First-principles data

Q: What does r²SCAN with HSE06's shift give for non-crystalline 84HfO2-10.5La2O3-5.5SiO2 (mol%) (remark: a learned potential made the glass)?
A: The theoretical Tauc gap is 5.610 eV and the refractive index at 633 nm is 2.079.

Q: What does BEEF-vdW give for LaOs2Si2 (space group I4/mmm)?
A: The density of states within about 0.2 eV of the Fermi level is 0.522 states/eV per atom.

Q: What does r²SCAN give for LaZnPb (space group P63/mmc)?
A: The formation energy is -0.66 eV per atom.

Q: What does r²SCAN+rVV10 give for amorphous In46Zn35Sn19 oxide (remark: a learned potential made the glass)?
A: The Cahill-Pohl minimum thermal conductivity at 300 K is 0.91 W/(m K), the Cahill-Pohl minimum thermal conductivity at high temperature is 1.0 W/(m K), the longitudinal speed of sound is 4.96 km/s and the transverse speed of sound is 2.49 km/s.

Task: estimate the HSE06 result for C24H16CuF6O4 (space group P-1).
Answer: theoretical least direct gap 3.07 eV

Task: estimate the r²SCAN+rVV10 result for the 193Ir Mössbauer parameters of IrIn6Bi2 (space group Amm2).
Answer: isomer shift against Ir metal (Ir) -0.41 mm/s

Task: estimate the PBEsol+SOC result for ScAgZn2 (space group F-43m).
Answer: theoretical band gap 0.00 eV

Task: estimate the HSE06 result for KAgSO4 (space group P63).
Answer: theoretical band gap 4.42 eV

Task: estimate the r²SCAN with HSE06 band edges result for a Ta3Nb gate on a-HfO2 (remark: a learned potential made the glass; doubtful).
Answer: hole barrier 4.14 eV

Task: estimate the r²SCAN with HSE06 band edges result for V on Zr's site in Zr3N4 (space group Pnma) (site 4c at 0.07 0.25 0.12, in equilibrium with the phases into which the crystal would decompose).
Answer: formation energy with Fermi level at valence band top (charge 0) 1.40 eV and formation energy with Fermi level at valence band top (charge -1) 3.06 eV

Task: estimate the HSE06 result for RuTi4Al5 (space group P4/mmm).
Answer: lowest optical phonon at the zone centre (negative if imaginary) 82.31 cm⁻¹

Task: estimate the r²SCAN+rVV10 result for Na2CrSbTe4 (space group P2/m).
Answer: formation energy -0.61 eV per atom

Q: What does r²SCAN give for Sc4AsS2 (space group Cmcm)?
A: The volume is 19.2 Å³ per atom.

Q: What does r²SCAN with HSE06 band edges give for the Bi_Ga defect in BiGaTeO6 (space group P312) (remark: further charges may be stable)?
A: The emission width at 300 K (electron capture at charge +2) is 0.70 eV.

Task: estimate the TM result for a (110)-oriented film of VNi (t_film ≈ 9 Å, surface ∥ parent {100}_cubic, outermost Ni → Pt).
Answer: theoretical band gap 0.00 eV

Task: estimate the r²SCAN result for pyrochlore lead metastannate.
Answer: mean Bader charge (Pb) 1.29 e, mean Bader charge (Sn) 2.58 e and mean Bader charge (O) -1.29 e

Q: What does r²SCAN+rVV10 give for Si2(CN2)N2 (space group P21)?
A: The theoretical least direct gap is 5.08 eV.

Q: What does r²SCAN+rVV10 give for a (010)-oriented NaInSb4 surface (space group F222)?
A: The surface energy is 0.30 J/m².

Task: estimate the r²SCAN result for Pd4Au3Sb (space group I4/mmm).
Answer: permittivity at 633 nm (ε1) -5.0 and permittivity at 633 nm (ε2) 18

Task: estimate the r²SCAN with HSE06 band edges result for VIr3/BeTe(001) (remark: this method failed its lab check).
Answer: electron barrier 1.94 eV and hole barrier 0.47 eV

Q: What does r²SCAN with HSE06 band edges give for NiSi2 on GaN(10-10) (remark: this method failed its lab check)?
A: The electron barrier is 0.74 eV and the hole barrier is 2.41 eV.

Task: estimate the r²SCAN+D3(BJ) result for cubic CuZrF6 (space group Fm-3m).
Answer: magnetic moment 0.12 μB per atom

Q: What does r²SCAN give for BaLaON (space group Pca21) (at 600 K)?
A: The median free path (heat carriers) is 11 nm, the median speed (heat carriers) is 2.2 km/s and the median lifetime (heat carriers) is 5.4 ps.

Task: estimate the r²SCAN+rVV10 result for TiNb4Se8 (space group P63/mmc).
Answer: density 6.53 g/cm³, energy above competing phases -19 meV/atom, cohesive energy 5.28 eV/atom and states at Fermi level 0.29 per eV per atom

Q: What does r²SCAN give for Y4TeSe2S (space group P2/m)?
A: The interband ε2 (3 eV) is 2.5 and the interband ε2 (5 eV) is 7.2.

Task: estimate the r²SCAN+rVV10 result for K2CdZrSe4 (space group P2/m).
Answer: energy above hull 18 meV/atom, cohesive energy 3.85 eV/atom and density 4.64 g/cm³

Q: What does PBEsol give for LiBa3Nb2O9 (space group P-3m1)?
A: The density of states within about 0.4 eV of the Fermi level is 0.668 states/eV per atom.

Q: What does r²SCAN give for Ba2Mg3Ga (space group R-3m)?
A: The electrons per atom (filled shells, Ba 5p) is 6.0, the band centre from the Fermi level (filled shells, Ba 5p) is -13.98 eV, the electrons per atom (filled shells, Ga 4s) is 1.8, the band centre from the Fermi level (filled shells, Ga 4s) is -5.54 eV, the electrons per atom (filled shells, Ga 4p) is 3.3 and the band centre from the Fermi level (filled shells, Ga 4p) is -1.36 eV.

Q: What does r²SCAN give for Nb9B2N8 (space group P-6m2)?
A: The density is 7.98 g/cm³, the energy above competing phases is 45 meV/atom, the cohesive energy is 6.93 eV/atom and the states at Fermi level is 0.19 per eV per atom.

Task: estimate the r²SCAN+U result for Zn2FeWO6 (space group P21/c).
Answer: energy above hull 85 meV/atom and density 7.31 g/cm³

Q: What does r²SCAN+rVV10 give for Ba2AsI (space group R-3m)?
A: The field gradient Vzz (Ba) is 3.44 ×10²¹ V/m², the field gradient's asymmetry (Ba) is 0.00, the quadrupole coupling size (Ba) is 19.6 MHz, the highest NQR line (Ba) is 9.81 MHz, the field gradient Vzz (As) is 3.04 ×10²¹ V/m² and the field gradient's asymmetry (As) is 0.00.

Q: What does HSE06 + spin-orbit coupling give for n-type conduction in SrAlSi5O2N7 (space group P1)?
A: The Seebeck coefficient at 300 K (doping 1e+18 per cm³) is -395 μV/K, the Seebeck coefficient at 300 K (doping 1e+19 per cm³) is -205 μV/K and the Seebeck coefficient at 300 K (doping 1e+20 per cm³) is -64 μV/K.